Simulation summary

LuNiCdIn4 (P4/mmm); r2SCAN; enthalpy of formation: -0.3 eV per atom
NaScS2 (I4_1/amd, No. 141); r2SCAN; enthalpy of formation: -1.9 eV per atom
BaMgP2S6 (P2_1, No. 4); PBE; enthalpy of formation: -0.9 eV per atom
ordered In0.75Ga0.25As (Amm2, No. 38); PET-OMat-S (machine-learned potential); enthalpy of formation: -0.2 eV per atom
Y2PdTe2 (P-3m1, No. 164); r2SCAN+rVV10; enthalpy of formation: -1.0 eV per atom
BaMn2Bi2 (I4/mmm, No. 139); r2SCAN+rVV10; enthalpy of formation: -0.5 eV per atom
LiMgB (P6_3/mmc, No. 194); r2SCAN; enthalpy of formation: -0.1 eV per atom
Bi3GaSe6 (C2); r2SCAN+rVV10; enthalpy of formation: -0.4 eV per atom
KSrBr3 (R-3, No. 148); r2SCAN+rVV10; enthalpy of formation: -2.2 eV per atom
Ca3GeN (Pm-3m); r2SCAN+rVV10; enthalpy of formation: -0.9 eV per atom
InGa2P3 (I-4m2, No. 119); PET-OMAD-S (machine-learned potential); enthalpy of formation: -0.3 eV per atom
LiBF4 (Pmn21); r2SCAN0; enthalpy of formation: -3.3 eV per atom; vs experimental value: LiBF4 (P3121): formation enthalpy -1838.4 kJ/mol, or -3.1756 eV/atom (298 K)
Pt4Zn2Si (P4/mmm, No. 123); r2SCAN; enthalpy of formation: -0.6 eV per atom
ordered Cs0.75Na0.25I (Pm-3m, No. 221); LDA; enthalpy of formation: -1.7 eV per atom
IrCl2F4 (P-1); r2SCAN; enthalpy of formation: -1.2 eV per atom
Rh3TiTe6 (C2/m, No. 12); r2SCAN+rVV10; enthalpy of formation: -0.6 eV per atom